Compound & Space group & expt. & Method & Remark & Result \\
\hline
trigonal Ti$_{2}$Ac$_{3}$LiO$_{9}$ & P$\bar{3}$m1 & - & r2SCAN & - & distance to the convex hull 0.0 meV per atom; cohesive energy (E$_{coh}$) 6.65 eV per atom; density 8.23 g/cc; energy of formation including the spin-orbit interaction -3.510 eV per atom \\
orthorhombic Mg$_{2}$Tl$_{3}$Br$_{7}$ & Cmmm & - & r2SCAN+rVV10 & - & distance to the convex hull 60 meV per atom; cohesive energy (E$_{coh}$) 3.04 eV per atom; density 5.71 g/cc; energy of formation including the spin-orbit interaction -1.236 eV per atom \\
UTe2Br6 & P-1 & - & r2SCAN+rVV10 & - & distance to the convex hull 0.0 meV per atom; cohesive energy (E$_{coh}$) 3.22 eV per atom; density 5.15 g/cc; energy of formation including the spin-orbit interaction -1.026 eV per atom \\
LiCu2BP2O8(OH)2 & P212121 & LiCu2BP2O8(OH)2 (monoclinic): density 3.528 g/cm³ (single crystal, X-ray density) & r2SCAN & - & distance to the convex hull 0.0 meV per atom; cohesive energy (E$_{coh}$) 4.97 eV per atom; density 3.33 g/cc \\
C4H6AgN3 & Pna21 & - & r2SCAN+rVV10 & - & distance to the convex hull 195 meV per atom; cohesive energy (E$_{coh}$) 4.48 eV per atom; density 2.56 g/cc \\
monoclinic ErSmLi$_{2}$Se$_{4}$ & P2/m & - & r2SCAN & 4f levels left out & distance to the convex hull 4 meV per atom; density 5.73 g/cc \\
tetragonal Mo$_{8}$ZnO$_{10}$ & I4$_{1}$ & - & r2SCAN+U & - & distance to the convex hull 292 meV per atom; density 7.00 g/cc \\
triclinic C$_{16}$H$_{16}$NO$_{2}$Ru & P$\bar{1}$ & - & r2SCAN+rVV10 & - & distance to the convex hull 169 meV per atom; cohesive energy (E$_{coh}$) 5.07 eV per atom; density 1.77 g/cc \\
monoclinic InAgCsBr$_{6}$ & C2 & - & r2SCAN+rVV10 & - & distance to the convex hull 82 meV per atom; cohesive energy (E$_{coh}$) 2.70 eV per atom; density 4.10 g/cc \\
hexagonal SrKBO$_{3}$ & P6$_{3}$/mmc & - & r2SCAN & - & distance to the convex hull 17 meV per atom; cohesive energy (E$_{coh}$) 5.61 eV per atom; density 3.36 g/cc \\
Ho7FeI12 & R-3 & density 6.323 g/cm³ (single crystal, 293 K, X-ray density, single-crystal X-ray diffraction) & r2SCAN+rVV10 & 4f levels left out & distance to the convex hull 0.0 meV per atom; density 6.37 g/cc; total magnetization excluding 4f moments 1 μB per formula unit \\
trigonal Cr$_{2}$BiTlO$_{8}$ & P$\bar{3}$ & - & r2SCAN & - & distance to the convex hull 0.0 meV per atom; cohesive energy (E$_{coh}$) 4.48 eV per atom; density 5.23 g/cc; energy of formation including the spin-orbit interaction -1.574 eV per atom \\
monoclinic KSbCl$_{6}$ & C2/c & - & r2SCAN+rVV10 & - & distance to the convex hull 0.0 meV per atom; cohesive energy (E$_{coh}$) 2.78 eV per atom; density 2.71 g/cc; energy of formation including the spin-orbit interaction -1.330 eV per atom \\
hexagonal SmPO$_{4}$ & - & - & r2SCAN & 4f levels left out & distance to the convex hull 28 meV per atom; density 4.53 g/cc \\
tetragonal AgCs$_{5}$PoO$_{2}$ & P4/mmm & - & r2SCAN+rVV10 & - & distance to the convex hull 11 meV per atom; cohesive energy (E$_{coh}$) 2.80 eV per atom; density 4.84 g/cc; energy of formation including the spin-orbit interaction -1.095 eV per atom \\
Na2PuS3 & C2/m & - & r2SCAN & - & distance to the convex hull 0.0 meV per atom; cohesive energy (E$_{coh}$) 4.07 eV per atom; density 4.65 g/cc; energy of formation including the spin-orbit interaction -1.710 eV per atom \\
triclinic Al$_{2}$MgTe$_{3}$Se & P1 & - & r2SCAN+rVV10 & - & distance to the convex hull 10 meV per atom; cohesive energy (E$_{coh}$) 3.58 eV per atom; density 4.21 g/cc; energy of formation including the spin-orbit interaction -0.786 eV per atom \\
triclinic KSiSe$_{3}$ & P$\bar{1}$ & - & r2SCAN+rVV10 & - & distance to the convex hull 31 meV per atom; cohesive energy (E$_{coh}$) 3.59 eV per atom; density 3.59 g/cc \\
rhombohedral DyNd$_{3}$S$_{6}$ & R$\bar{3}$ & - & r2SCAN+rVV10 & 4f levels left out & distance to the convex hull 67 meV per atom; density 4.75 g/cc \\
monoclinic PuK$_{2}$Rb$_{3}$O$_{6}$ & C2/m & - & r2SCAN & - & distance to the convex hull 0.0 meV per atom; cohesive energy (E$_{coh}$) 4.10 eV per atom; density 4.91 g/cc; energy of formation including the spin-orbit interaction -2.133 eV per atom \\
tetragonal VMnMgF$_{6}$ & P4$_{2}$nm & - & r2SCAN+U & - & distance to the convex hull 5 meV per atom; density 3.71 g/cc \\
BaO & P63/mmc & BaO (Fm-3m): cohesive energy 983 kJ/mol (298 K, standard enthalpy of atomisation); BaO (halite, Fm-3m): density 6.09 g/cm³ (calculated from molar volume) & r2SCAN & - & distance to the convex hull 10 meV per atom; cohesive energy (E$_{coh}$) 5.19 eV per atom; density 6.05 g/cc \\
orthorhombic Ac$_{2}$Sr$_{2}$S$_{5}$ & Cmce & - & r2SCAN+rVV10 & - & distance to the convex hull 49 meV per atom; cohesive energy (E$_{coh}$) 5.49 eV per atom; density 5.46 g/cc; energy of formation including the spin-orbit interaction -2.494 eV per atom \\
tetragonal C$_{8}$H$_{16}$Cu$_{4}$I$_{4}$S$_{4}$ & P4/n & - & r2SCAN+rVV10 & - & distance to the convex hull 51 meV per atom; cohesive energy (E$_{coh}$) 3.87 eV per atom; density 3.33 g/cc; energy of formation including the spin-orbit interaction -0.153 eV per atom \\